Task: estimate the r2SCAN result for MgTa2O6 (space group Pmn21).
Answer: vib. entropy (50 K) 9.9 J/(mol K), vib. entropy (100 K) 38.7 J/(mol K), vib. entropy (200 K) 106.2 J/(mol K), vib. entropy (298 K) 166.5 J/(mol K), vib. entropy (600 K) 299.7 J/(mol K) and vib. entropy (1000 K) 408.6 J/(mol K)

Q: What does r2SCAN give for RhGaS3 (space group Pnma)?
A: The vib. entropy (50 K) is 9.5 J/(mol K), the vib. entropy (100 K) is 33.5 J/(mol K), the vib. entropy (200 K) is 85.0 J/(mol K), the vib. entropy (298 K) is 125.5 J/(mol K), the vib. entropy (600 K) is 206.5 J/(mol K) and the vib. entropy (1000 K) is 269.0 J/(mol K).

Q: What does r2SCAN give for Cr2CaO7 (space group P2_1)?
A: The Cv (T = 50 K) is 49 J/(mol K), the Cv (T = 100 K) is 92 J/(mol K), the Cv (T = 200 K) is 148 J/(mol K), the Cv (T = 298 K) is 179 J/(mol K), the Cv (T = 600 K) is 222 J/(mol K) and the Cv (T = 1000 K) is 238 J/(mol K).

When unstrained CrB2 (P6/mmm) is measured, the Sommerfeld coefficient is 13.59 mJ/(mol K²).
Q: What does PBEsol+DMFT give for CrB2 (space group R-3m) (under biaxial strain of -2.4% in the (10-10) plane)?
A: The Sommerfeld coefficient γ is 3.378 mJ/(mol K²).